Computed values

Calculations on rhombohedral Ru$_{2}$Fr$_{3}$O$_{8}$ (R-3m, #166) with r2SCAN yield a Curie temperature of 20 K, a mean field temperature of 30 K, a Curie Weiss temperature of 30 K and a magnon bandwidth of 18 meV.

With r2SCAN, we obtain for Cr2CoRu (Pmmm) a Curie temperature of 1600 K, a mean field temperature of 2260 K, a Curie Weiss temperature of -1620 K and a magnon bandwidth of 672 meV.

With r2SCAN, we obtain for rhombohedral IrCaF$_{6}$ (R-3, #148) a Curie temperature of 0.92 K, a mean field temperature of 1.2 K, a Curie Weiss temperature of 1.2 K, a magnon bandwidth of 1.3 meV, a spin wave stiffness of 2.9 meV Å² and an exchange stiffness of 0.01 pJ/m.